First-principles data

According to vdW-DF-cx, CsYSTe (No. 160) has a unit cell volume (hexagonal axes, 12 atoms) of 392.5 Å³ and a volume per atom of 32.71 Å³.

According to LDA+SOC, PdTl6 (P4/mmm) has a unit cell volume (7 atoms) of 176.2 Å³.

According to LAK, defect zinc blende Si3P4 has a unit cell volume (Z = 1) of 135.0 Å³.

According to r2SCAN+rVV10, Cd4Se3S (No. 31) has a unit cell volume of 440.3 Å³, a number of atoms in the cell of 16 and a volume per atom of 27.52 Å³.

At the SevenNet-l3i5 (machine-learned potential) level, Ge3ZrO8 (No. 38) shows a unit cell volume (24 atoms) of 266.5 Å³ and a volume per atom of 11.11 Å³.

At the r2SCAN level, Sn7Si2C3 (No. 156) shows a unit cell volume of 257.5 Å³ and a number of atoms in the cell of 12.

At the PBE level, Fe2Si5 (No. 123) shows a unit cell volume of 185.1 Å³ and a number of atoms in the cell of 14.

According to r2SCAN+U, congolite (Fe3B7O13Cl) has a unit cell volume (hexagonal axes) of 1361 Å³, a number of formula units Z of 6 and a volume per atom of 9.450 Å³.

At the r2SCAN level, Tl2Hg3S4 (No. 15) shows a unit cell volume of 968.0 Å³, a number of formula units Z of 4 and a volume per atom of 26.89 Å³.

At the HSEsol level, BaNd2Ti3O10 (No. 11) (remark: it relaxed far from the starting structure) shows a unit cell volume (64 atoms) of 814.1 Å³ and a volume per atom of 12.72 Å³.

According to r2SCAN+rVV10, Bi4Po3Se3 (No. 8) has a unit cell volume of 658.0 Å³ and a number of formula units Z of 2.

At the r2SCAN+rVV10 level, BiSbAs2 (No. 160) shows a unit cell volume (hexagonal axes) of 337.8 Å³, a number of formula units Z of 3 and a volume per atom of 28.15 Å³.

According to r2SCAN, Be2GeON2 (No. 5) has a unit cell volume of 408.5 Å³ and a number of formula units Z of 8.

According to LDA, InBN2 (No. 156) has a unit cell volume of 40.92 Å³ and a number of formula units Z of 1.

At the r2SCAN level, TlInMo2O8 (Pnma) shows a unit cell volume (48 atoms) of 793.9 Å³ and a volume per atom of 16.54 Å³.

According to HSE06, PdTe2 (P-3m1) has a unit cell volume of 73.35 Å³ and a number of formula units Z of 1.